DFT results

Ca0.54B0.24Si0.15Zr0.07 glass was studied in r2SCAN meta-GGA (remark: a learned potential made the glass; this method failed its lab check), where its total thermal conductivity at 300 K equals 2.60 W/m·K, its charge-carrier thermal conductivity at 300 K equals 2.19 W/m·K and its vibrational thermal conductivity at 300 K equals 0.41 W/m·K.